First-principles data

DFT (r2SCAN) gives YMn₄B₄ (yttrium manganese boride) (space group P2/c) a shear modulus G of 122 GPa, a tensile modulus of 291 GPa, a Poisson's ratio ν of 0.19, a density ρ of 5.90 g/cm3, a hydrostatic bulk modulus of 157 GPa and an A^U of 0.45.
r2SCAN+rVV10 predicts that Bi₂TeS₂ (space group Pnma) has a shear modulus G of 11 GPa and a tensile modulus of 29 GPa.
r2SCAN+rVV10 gives In₂Te (indium telluride) (space group P-3m1) a shear modulus G of 18 GPa and a tensile modulus of 45 GPa.
DFT (r2SCAN) predicts that AgInSbS₄ (space group Imma) has a shear modulus G of 18.0 GPa, a tensile modulus of 49.5 GPa, a Poisson's ratio ν of 0.38, a density ρ of 4.83 g/cm3, a hydrostatic bulk modulus of 66.9 GPa and an A^U of 1.1.
DFT (r2SCAN) predicts that BaPd8As4 (space group I4/m) has a shear modulus G of 26.4 GPa, a tensile modulus of 73.4 GPa, a Poisson's ratio ν of 0.39, a density ρ of 8.80 g/cm3, a hydrostatic bulk modulus of 113 GPa and an A^U of 0.47.
DFT (r2SCAN) gives FeNi₄Ir₂ intermetallic (space group C2/m) a shear modulus G of 105 GPa, a tensile modulus of 275 GPa, a Poisson's ratio ν of 0.31, a density ρ of 13.4 g/cm3, a hydrostatic bulk modulus of 236 GPa and an A^U of 0.81.
DFT (r2SCAN) predicts that HoCu₂Ge₂ (holmium copper germanide) (space group I4/mmm) has a shear modulus G of 61.7 GPa, a tensile modulus of 157 GPa, a Poisson's ratio ν of 0.27, a density ρ of 8.82 g/cm3, a hydrostatic bulk modulus of 113 GPa and an A^U of 0.09.
When KSbS2 (C2/c) is measured, the density is 3.19 g/cm³ (direct density measurement). r2SCAN+rVV10 predicts that KSbS₂ (space group C2/c) has a shear modulus G of 9.3 GPa, a tensile modulus of 24.3 GPa, a Poisson's ratio ν of 0.31, a density ρ of 3.26 g/cm3, a hydrostatic bulk modulus of 18.8 GPa and an A^U of 6.3.